Computed values

- Fe6NiRh4Ga (space group Pmmm), double counting: fixed, bands: pbesol, kelvin: 600: PBEsol+DMFT at 600 K with a fixed double counting, paramagnetic computed paramagnetic-phase band gap from dynamical mean-field theory 0.0 eV, largest persistent on-site moment along one axis in the paramagnetic DMFT solution 2.78 Bohr magnetons, highest DMFT-calculated instantaneous local moment along the quantization axis 2.94 Bohr magnetons